Simulation summary

r²SCAN+rVV10 gives vanadium dioxyfluoride (space group P2<sub>1</sub>, monoclinic) a ρ<sub>calc</sub> of 3.40 g/cm³, a formation energy ΔE<sub>cp</sub> relative to the most competing phases of 13 meV atom⁻¹ and a cohesive energy (E<sub>coh</sub>) of 5.54 eV atom⁻¹.